- Bi2Ge3Te6 [R3m, No. 160], p-type conduction: r2SCAN + spin-orbit coupling (remark: The undoped crystal's own electrons and holes change the coefficient by 10 μV/K or more up to 10²⁰ per cm³ at 300 K, up to 10²⁰ at 600 K and up to 10²⁰ at 900 K, and the second set's often at heavier doping and lower temperature too. Those values, of which some even have their sign reversed, hang on the overlap, and on giving electrons and holes the same relaxation time. r2SCAN can close a real gap. HSE06 gives these bands no gap) absolute Seebeck coefficient S(T = 900 K) at doping level N = 1e+21 cm⁻³ 45 μV K⁻¹
- La3Zn3Al2 [Cmcm, No. 63]: r2SCAN lightness in the CIE L*a*b* color space 82, a* coordinate in CIELAB color space 0.00, CIELAB yellow-blue coordinate b* 0.00, chroma C* 0.00